Calculated properties

Formula  Space group  Case  Functional  Remark  Energy change ΔE on forming the pair from isolated defects [eV]
Co₆Ta₃AsP₅  C2/m, No. 12  small pair separation  HSE03  doubtful: it includes the strain energy of another functional's geometry  -0.034
Cd₄Sr₆GeP₇  Cm, No. 8  dopants on mutually distant sites  DFT (r2SCAN)  doubtful: the reference from which the result counts may be unsound  0.568
ZnAg5Nb2S8  P1  close pair  DFT (LDA)  doubtful: it includes the strain energy of another functional's geometry  0.162
Ge₆Si₉Sb  P1, No. 1  middle impurity pair  DFT (PBEsol)  doubtful: the cell, or its vacuum, may be too small for this result  0.306